* BeCdSn4Zn2Te8 [P-1]: DFT-PBEsol unit cell volume (Z = 1) 425.6 Å³
* TiTaO4 [Cmmm]: PET-OMat-S (machine-learned potential) conventional cell volume (Z = 2) 137.5 Å³, volume per atom 11.46 Å³
* MoCo5 [Cmmm, No. 65]: DFT-PBEsol conventional cell volume 130.7 Å³, number of formula units Z 2
* Zr12As13 [P2/m, No. 10]: DFT-r2SCAN cell volume 1062 Å³, number of formula units Z 2
* V2MnPd6 [C2/m, No. 12]: SevenNet-l3i5 (machine-learned potential) cell volume (Z = 2) 263.4 Å³
* Ho2Cu2O5 [Pna21, No. 33]: DFT-r2SCAN cell volume V 463.3 Å³, number of atoms in the cell 36
* Ag3Cd2BiO6 [C2/m, No. 12]: MACE-MPA-0 (machine-learned potential) unit cell volume 399.6 Å³, number of formula units Z 2, volume per atom 16.65 Å³
* Zr2V2W3 [R-3m, No. 166]: SevenNet-0 (machine-learned potential) conventional cell volume (hexagonal axes) 355.1 Å³, number of formula units Z 3
* As4Se3 [R-3m]: r2SCAN+D3(BJ) unit cell volume (hexagonal axes) 479.0 Å³, number of atoms in the cell 21
* C6H14Fe2N4O4Te2 [P-1]: PET-OMat-S+D3(BJ) (machine-learned potential) cell volume 383.9 Å³, number of formula units Z 1
* PbCdSn2Se4 [Imma, No. 74]: DFT-r2SCAN cell volume V 857.4 Å³, number of atoms in the cell 32
* CaAu2Sn3 [C2/m, No. 12]: DFT-r2SCAN conventional cell volume 586.3 Å³, number of atoms in the cell 24